Simulation summary

HSE06 with spin–orbit coupling predicts that p-type conduction in tetragonal Cu2AlBSe4 (space group I-4) has an absolute Seebeck coefficient S(T = 600 K) at doping level N = 1e+18 cm⁻³ of 623 μV K⁻¹, an absolute Seebeck coefficient S(T = 600 K) at doping level N = 1e+19 cm⁻³ of 427 μV K⁻¹, an absolute Seebeck coefficient S(T = 600 K) at doping level N = 1e+20 cm⁻³ of 248 μV K⁻¹ and an absolute Seebeck coefficient S(T = 600 K) at doping level N = 1e+21 cm⁻³ of 119 μV K⁻¹.